First-principles data

compound	space group	functional	result
Tc3P	I-42m	r2SCAN meta-GGA	number of electrons in occupied 4d states per Tc atom 6.1; band center ε_4d − EF of occupied Tc states -3.13 eV; number of electrons in occupied 3p states per P atom 3.4; band center ε_3p − EF of occupied P states -6.01 eV
Rb3NpPu3Te8	R-3m	r2SCAN+rVV10	number of electrons in occupied 4p states per Rb atom 6.0; Rb 4p-band center vs. VBM (occupied states) -11.23 eV; number of electrons in occupied 6d states per Np atom 2.3; number of electrons in occupied 5f states per Np atom 4.0; Np 5f-band center vs. VBM (occupied states) -1.12 eV; number of electrons in occupied 6d states per Pu atom 2.1
Zr2TiZn6	P6/mmm	r2SCAN meta-GGA	number of electrons in occupied 4d states per Zr atom 3.6; band center ε_4d − EF of occupied Zr states -1.78 eV; number of electrons in occupied 3d states per Ti atom 3.2; band center ε_3d − EF of occupied Ti states -1.29 eV; number of electrons in occupied 3d states per Zn atom 9.9; band center ε_3d − EF of occupied Zn states -7.26 eV
Nb2Fe3Al	P63/mmc	r2SCAN meta-GGA	number of electrons in occupied 4d states per Nb atom 4.3; band center ε_4d − EF of occupied Nb states -2.25 eV; number of electrons in occupied 3d states per Fe atom 6.7; band center ε_3d − EF of occupied Fe states -2.62 eV; number of electrons in occupied 3p states per Al atom 2.5; band center ε_3p − EF of occupied Al states -3.20 eV
CaMgZn17	R3m	r2SCAN meta-GGA	number of electrons in occupied 3d states per Zn atom 10; band center ε_3d − EF of occupied Zn states -7.86 eV
Ge2O3(SO4)	Pmn21	r2SCAN+rVV10	number of electrons in occupied 2p states per O atom 4.9; O 2p-band center vs. VBM (occupied states) -2.52 eV
orthorhombic ScY2Zn2	Immm, no. 71	r2SCAN meta-GGA	number of electrons in occupied 4d states per Y atom 2.3; band center ε_4d − EF of occupied Y states -1.19 eV; number of electrons in occupied 3d states per Sc atom 1.9; band center ε_3d − EF of occupied Sc states -0.97 eV; number of electrons in occupied 3d states per Zn atom 9.9; band center ε_3d − EF of occupied Zn states -7.12 eV
tetragonal Ag3In4PdSr2	P-4m2, no. 115	r2SCAN meta-GGA	number of electrons in occupied 4d states per Pd atom 9.4; band center ε_4d − EF of occupied Pd states -2.85 eV; number of electrons in occupied 4d states per Ag atom 9.8; band center ε_4d − EF of occupied Ag states -5.15 eV; number of electrons in occupied 5s states per In atom 1.4; band center ε_5s − EF of occupied In states -5.51 eV